First-principles data

When Al3 Au4 La2 Sc1 (P-4m2, no. 115) is calculated with DFT (r2SCAN), the L* value is 79, the colour parameter a* is 0.00, the CIELAB b* (+ yellow, − blue) is 4 and the CIE 1976 a,b chroma is 4. When TbAl3 (R-3m) is calculated with DFT (r2SCAN), the L* value is 82, the colour parameter a* is 1, the CIELAB b* (+ yellow, − blue) is -1 and the CIE 1976 a,b chroma is 1.